First-principles data

Task: estimate the r2SCAN+rVV10 result for Mg₃Sb₂(0001) grown on ScN(100).
Answer: work of separation 0.95 J/m², shortest distance across 2.12 Å and interface dipole -0.01 eV

Task: estimate the r2SCAN+rVV10 result for Bi₁₂GeO₂₀(110) grown on AlInP₂(112) [zincblende (110)].
Answer: work of separation 0.94 J/m², shortest distance across 1.74 Å and interface dipole -0.69 eV

Q: What does r2SCAN+rVV10 give for a film of Be(0001) on Ti-terminated PbTiO₃(100) (remark: this method failed its lab check)?
A: The work of separation is 1.13 J/m², the work of adhesion (at most twice the metal's surface energy) is 1.13 J/m² and the contact angle is 116 degrees.

Q: What does r2SCAN+rVV10 give for a film of Mo(110) on Sr-terminated SrVO₃(001) (remark: the interface didn't stay intact)?
A: The work of separation is 1.31 J/m², the work of adhesion (at most twice the metal's surface energy) is 1.31 J/m², the contact angle is 128 degrees and the spacing is 1.77 Å.

Task: estimate the r2SCAN+rVV10 result for Pm-3m FeRh(110) on P-6m2 NbN(10-10).
Answer: work of separation 2.78 J/m², shortest distance across 1.91 Å and contact potential -0.793 eV

Q: What does r2SCAN+rVV10 give for Fe₃Al₂Si₄(010) grown on monoclinic MoO₂(010)?
A: The work of separation is 2.24 J/m², the shortest distance across is 1.67 Å and the contact potential is -0.953 eV.

Task: estimate the r2SCAN+rVV10 result for P63/mmc Os(0001) on P63/mmc Ru(0001).
Answer: work of separation 6.74 J/m², shortest distance across 2.65 Å and contact potential 0.382 eV

Task: estimate the r2SCAN+rVV10 result for PdCoO₂(011̄5) grown on MgCN₂(112̄0) (remark: this method failed a lab check: work of separation).
Answer: work of separation 1.04 J/m²

Q: What does r2SCAN+rVV10 give for Pa-3 PdAs2(110) on Ia-3 In2O3(110) (remark: this method failed a lab check: work of separation)?
A: The work of separation is 1.02 J/m².

Q: What does r2SCAN+rVV10 give for BaMoO₃(100) grown on TiN(100)?
A: The work of separation is 1.78 J/m², the shortest distance across is 2.02 Å and the contact potential is 0.419 eV.

Task: estimate the r2SCAN+rVV10 result for PbSe(110) grown on YScO₃(100).
Answer: work of separation 0.73 J/m², shortest distance across 2.33 Å and interface dipole 0.30 eV

Q: What does r2SCAN+rVV10 give for LiBr(100) grown on SiS₂(010), fit 2?
A: The work of separation is 0.285 J/m², the shortest distance across is 2.75 Å and the interface dipole is 0.611 eV.

Task: estimate the r2SCAN+rVV10 result for SrSnO₃(001) grown on BP(110).
Answer: work of separation 2.68 J/m², shortest distance across 1.45 Å and interface dipole -1.39 eV

Q: What does r2SCAN+rVV10 give for V(110) grown on CoSi(100), fit 4?
A: The work of separation is 5.01 J/m², the shortest distance across is 2.38 Å and the contact potential is 0.296 eV.

Q: What does r2SCAN+rVV10 give for Ag₂SiS₃(101̄) grown on HfSe₂(0001)?
A: The work of separation is 0.23 J/m², the shortest distance across is 2.74 Å and the interface dipole is 0.34 eV.

Q: What does r2SCAN+rVV10 give for Sn(110) grown on Nb₂AlC(0001), fit 2?
A: The work of separation is 3.25 J/m², the shortest distance across is 2.82 Å and the contact potential is -0.285 eV.

Q: What does r2SCAN+rVV10 give for Os(0001) grown on Ca₄Bi₂O(001) (remark: this method failed a lab check: work of separation)?
A: The work of separation is 1.74 J/m².

Q: What does r2SCAN+rVV10 give for Hf₅Si₃(0001) grown on Au(111)?
A: The work of separation is 3.86 J/m², the shortest distance across is 2.49 Å and the contact potential is -2.19 eV.

Task: estimate the r2SCAN+rVV10 result for Sr₃SiO₅(101) grown on V₂O₅(001).
Answer: work of separation 1.07 J/m², shortest distance across 1.64 Å and interface dipole -2.41 eV

Task: estimate the r2SCAN+rVV10 result for a film of Au(111) on CaCO₃(101̄4) (remark: this method failed a lab check: a work of adhesion's change between two substrates).
Answer: work of separation 0.520 J/m², work of adhesion (at most twice the metal's surface energy) 0.516 J/m² and contact angle 125 degrees

Q: What does r2SCAN+rVV10 give for InTaO₄(110) grown on CuAlS₂(110)?
A: The work of separation is 1.41 J/m², the shortest distance across is 1.79 Å and the interface dipole is -1.63 eV.

Q: What does r2SCAN+rVV10 give for Pm-3m ScPd3(100) on P63/mmc MnTe(10-12) (remark: this method failed a lab check: work of separation)?
A: The work of separation is 2.19 J/m².

Task: estimate the r2SCAN+rVV10 result for ZrSi₂(021) grown on CrB₄(100).
Answer: work of separation 3.70 J/m², shortest distance across 2.13 Å and contact potential 1.13 eV

Q: What does r2SCAN+rVV10 give for a film of Mo(110) on Sr-terminated SrZrO₃(010) (remark: this method failed a lab check: a work of adhesion's change between two substrates)?
A: The work of separation is 1.19 J/m², the work of adhesion (at most twice the metal's surface energy) is 1.19 J/m² and the contact angle is 130 degrees.